Within r2SCAN, Ca70Zr20La10 amorphous alloy (remark: a learned potential made the glass; the alloy has partly unmixed; some cells are partly ordered; this method failed its lab check) is found to have a thermal conductivity (electron + phonon) at 600 K of 11.2 W/m·K.